Ta3Nb3In2 in I4mm by hybrid DFT (HSE06) → unit cell volume 299.3 Å³, number of formula units Z 2, volume per atom 18.71 Å³
MgRhP in P2_1/c by r2SCAN+rVV10 → unit cell volume (Z = 4) 180.8 Å³, volume per atom 15.07 Å³
cubic CsPbCl3 in Pm-3m by DFT-PBEsol → unit cell volume 177.0 Å³, number of formula units Z 1
SrIn2SnO6 in R3 by r2SCAN50 → unit cell volume (hexagonal axes, 30 atoms) 392.4 Å³, volume per atom 13.08 Å³
NaGaI3Br in P2_12_12_1 by r2SCAN+rVV10 → unit cell volume 875.5 Å³, number of atoms in the cell 24
CdGeAs4P2 in P-6m2 by MACE-MPA-0 (machine-learned potential) → unit cell volume (8 atoms) 160.2 Å³, volume per atom 20.02 Å³
CaSe in P6_3/mmc by PET-MAD-S 1.6 (machine-learned potential) → unit cell volume 128.0 Å³, number of formula units Z 2
Y12Ni2Cu2Zn3 in Immm by r2SCAN+rVV10 → unit cell volume (Z = 2) 938.2 Å³
PON in Cc by DFT (r2SCAN) → unit cell volume 423.4 Å³, number of atoms in the cell 36
Zr9Be8PbSi8Bi in P3m1 by DFT (r2SCAN) → unit cell volume (Z = 1) 432.8 Å³
(CO2)(Cl2) in C2/m by r2SCAN+rVV10 → unit cell volume (10 atoms) 194.1 Å³
RhCoAl2 in C2/m by DFT-PBEsol (remark: not the ground state) → unit cell volume (Z = 2) 103.2 Å³
TlMgF3 in P63/mmc by DFT (r2SCAN) → unit cell volume 421.8 Å³, number of atoms in the cell 30, volume per atom 14.06 Å³
orthorhombic PdGe by DFT (r2SCAN) → unit cell volume (8 atoms) 129.1 Å³
MgY2Ga2 in P4/mbm by DFT (r2SCAN) → unit cell volume (10 atoms) 233.1 Å³
Sc3AlO6 in R3 by DFT-PBE → unit cell volume (hexagonal axes) 330.5 Å³, number of atoms in the cell 30
CoGaGeO5 in P-1 by r2SCAN+U → unit cell volume 321.3 Å³, number of formula units Z 4
PuNi5 in P6/mmm by DFT (r2SCAN) → unit cell volume (Z = 1) 79.92 Å³, volume per atom 13.32 Å³
LuAuTe2 in P3m1 by r2SCAN+rVV10 → unit cell volume 122.3 Å³, number of atoms in the cell 4
NbMo in Cmmm by DFT (LDA) → unit cell volume (4 atoms) 64.25 Å³
HfAg5Sn2 in Pmm2 by DFT (r2SCAN) → unit cell volume 155.6 Å³, number of formula units Z 1, volume per atom 19.45 Å³
TiMo3 in Immm by PET-OMAD-S (machine-learned potential) → unit cell volume (8 atoms) 122.1 Å³
MgSn2SSe2 in P-3m1 by PET-OMat-S (machine-learned potential) → unit cell volume (Z = 1) 148.5 Å³, volume per atom 24.75 Å³
Au4CuBi4 in I-42m by DFT-PBEsol → unit cell volume (Z = 2) 424.0 Å³